crystal, space group, case, method, result
Ta6S, P-1, "(01-1) surface, ending in Ta over Ta and TaS", r²SCAN, work function φ 3.78 eV
ordered In₀.₅Ga₄.₅Sn, "P4/mmm, no. 123", -, r²SCAN, V_zz(In) 7.41 ×10²¹ V/m²; η_Q(In) 0.00; abs(C_Q) for In 138 MHz; frequency of the uppermost In NQR line 23.1 MHz; V_zz(Sn) 1.31 ×10²¹ V/m²; η_Q(Sn) 0.00
erbium oxysulfide (Er₂O₂S), "P3̄m1, no. 164", -, r²SCAN, cell volume per atom 15.8 Å³ per atom
C₂₂H₂₈N₂O₄, "P1̄, no. 2", -, r²SCAN+rVV10, ΔE_hull 173 meV per atom; cohesive energy per atom 4.76 eV/atom; D_calc 1.36 g cm⁻³